DFT results

With r2SCAN meta-GGA, we obtain for HgMoN2 in P63mc, hexagonal a lowest optical phonon at the zone centre (negative if imaginary) of -75.59 cm⁻¹. Calculations on Ti8Co2CuC8 in Cmme, orthorhombic with r2SCAN meta-GGA yield a calculated band gap of 0.0 eV. With HSE06 hybrid DFT, we obtain for LaSbO in I4/mmm, tetragonal a calculated band gap with spin-orbit coupling of 0.00 eV. Calculations on Cs2K2AuCl3 in P4/mmm, tetragonal with r2SCAN meta-GGA yield a hole mass (harmonic mean over directions) of 0.979 m_e, a highest zone-centre vibration of the computed cell of 138.5 cm⁻¹ and an energy of mixing from K4AuCl3 and Cs4AuCl3 in the Pm-3m structure of 35.46 meV/atom. Calculations on PaHCl in R-3m with r2SCAN+rVV10 yield a permittivity at 633 nm (ε1) of -1.2 and a permittivity at 633 nm (ε2) of 10. Calculations on bismuth tungsten oxide in P42/mnm, tetragonal with r2SCAN meta-GGA yield an electrons per atom (filled shells, Bi 6s) of 1.8, a band centre from the valence band top (filled shells, Bi 6s) of -8.48 eV, an electrons per atom (filled shells, Bi 6p) of 1.2, a band centre from the valence band top (filled shells, Bi 6p) of -4.55 eV, an electrons per atom (filled shells, W 5d) of 3.1 and a band centre from the valence band top (filled shells, W 5d) of -4.91 eV. With r2SCAN+rVV10, we obtain for AgZnInTe3 in Cm, monoclinic a vibrational free energy (50 K) of 19 meV/atom, a vibrational free energy (100 K) of 10 meV/atom, a vibrational free energy (200 K) of -20 meV/atom, a vibrational free energy (298 K) of -62 meV/atom, a vibrational free energy (600 K) of -234 meV/atom and a vibrational free energy (1000 K) of -523 meV/atom. Calculations on YBi3S6 in P21/m with r2SCAN+rVV10 yield a shear modulus of 18.7 GPa, a Young's modulus of 49.6 GPa, a Poisson ratio of 0.33, a density of 6.02 g/cm³, a hydrostatic bulk modulus of 46.3 GPa and a universal anisotropy index of 1.2. Calculations on LaAg5Al2 in Immm, orthorhombic with r2SCAN meta-GGA yield a states at the Fermi level of 0.41 per eV per atom. With r2SCAN meta-GGA, we obtain for a neutral Zn vacancy in LiIr2Zn4 in I4/mmm a change of the net moment by a vacancy of 0.00 μB. Calculations on In2Ga2Al3As7 in R3m, rhombohedral with GFN1-xTB (tight binding) yield a volume of 23 Å³ per atom. With GGA-PBEsol, we obtain for MgRh6Cu in C2/m a volume of 14 Å³ per atom.